A 2D sheet of MgAu$_{2}$F$_{8}$ (No. 12) (layer number N = 1) was studied in HSE06+D3, where its cleaving energy equals 0.27 J m⁻².
Within r2SCAN+D3(BJ), a 2D sheet of La$_{2}$SeF$_{2}$Cl$_{2}$ (No. 166) (layer number N = 1) is found to have a cleaving energy of 0.23 J m⁻².
Within r2SCAN+D3(BJ), a 2D sheet of gray arsenic (No. 166) (layer number N = 1) is found to have a cleaving energy of 0.35 J m⁻².
Within LDA+SOC, a 2D sheet of RhTeBr (No. 156) (2-layer slab) is found to have a cleaving energy of 0.21 J m⁻².
Within PET-OMat-S+D3(BJ) (machine-learned potential), a sheet of TiS2I2 (C2/m) (3 layers) is found to have a cleaving energy of 0.27 J m⁻².
Within rVV10, a sheet of SiP (R3m) (1 layer) is found to have a cleaving energy of 0.37 J m⁻².
Within rev-vdW-DF2, a 2D sheet of ZrSnSSe$_{3}$ (No. 6) (layer number N = 1) (remark: doubtful: differences from other cells or methods may come from unequal k-meshes, smearings or other settings) is found to have a cleaving energy of 0.31 J m⁻².
Within r2SCAN+D3(BJ), a 2D sheet of HfTa$_{2}$SnSe$_{8}$ (No. 10) (layer number N = 1) is found to have a cleaving energy of 0.36 J m⁻².
A 2D sheet of PtNb$_{2}$S$_{4}$Se$_{2}$ (No. 12) (2-layer slab) was studied in rVV10, where its cleaving energy equals 0.47 J m⁻².
Within r2SCAN+rVV10, a 2D sheet of Mn$_{2}$SnS$_{6}$ (No. 12) (2-layer slab) is found to have a cleaving energy of 0.31 J m⁻².
A 2D sheet of ZrSe$_{2}$ (zirconium diselenide) (No. 166) (3-layer slab) was studied in r2SCAN+D3(BJ)-ATM, where its cleaving energy equals 0.27 J m⁻².
A 2D sheet of ordered Hf$_{0.6}$Zr$_{0.4}$S$_{0.8}$Se$_{1.2}$ (No. 8) (layer number N = 1) was studied in r2SCAN+D3(BJ), where its cleaving energy equals 0.34 J m⁻².
A 2D sheet of MnSeTe (No. 156) (3-layer slab) was studied in r2SCAN+rVV10, where its cleaving energy equals 0.46 J m⁻².
A 2D sheet of ordered Hf$_{0.75}$Ti$_{0.25}$S$_{0.5}$Se$_{1.5}$ (No. 12) (layer number N = 1) was studied in r2SCAN+D3(BJ), where its cleaving energy equals 0.35 J m⁻².
Within rVV10, a 2D sheet of NbPdTe$_{2}$ (No. 14) (2-layer slab) is found to have a cleaving energy of 0.51 J m⁻².
Within rVV10, a 2D sheet of ordered GaTe$_{0.5}$Se$_{0.5}$ (No. 12) (layer number N = 1) is found to have a cleaving energy of 0.31 J m⁻².
A 2D sheet of SnSe$_{2}$ (tin diselenide) (No. 166) (layer number N = 1) was studied in HSE06+D3, where its cleaving energy equals 0.20 J m⁻².
A 2D sheet of ordered SnS$_{1.5}$Te$_{0.5}$ (No. 26) (layer number N = 1) was studied in r2SCAN+D3(BJ), where its cleaving energy equals 0.27 J m⁻².
Within r2SCAN+D3(BJ), a 2D sheet of PoHgSe$_{2}$ (No. 12) (3-layer slab) is found to have a cleaving energy of 0.52 J m⁻².
A sheet of Hf4S7Se (Cm) (2 layers) was studied in MACE-MPA-0+D3(BJ) (machine-learned potential), where its cleaving energy equals 0.39 J m⁻².
A sheet of Pt2Se3Te (P2/m) (1 layer) was studied in r2SCAN+rVV10, where its cleaving energy equals 0.43 J m⁻².
A 2D sheet of IrNi$_{3}$Se$_{8}$ (No. 164) (3-layer slab) was studied in r2SCAN+D3(BJ), where its cleaving energy equals 0.66 J m⁻².
Within r2SCAN+D3(BJ), a sheet of SrH2S2 (P-3m1) (2 layers) is found to have a cleaving energy of 0.26 J m⁻².
Within vdW-DF3-opt2, a 2D sheet of ZrTe (zirconium monotelluride) (No. 129) (layer number N = 1) is found to have a cleaving energy of 0.60 J m⁻².